Simulation summary

MS2 gives Au5Y in P4/mmm an average volume per atom of 18.8 Å^3/atom. r²SCAN+U gives strontium manganate(VI) (SrMnO4) in P21/c a depth of the other spin channel's band edge below the valence band maximum of 1.41 eV and an opposite-spin conduction band edge above the CBM of 1.00 eV.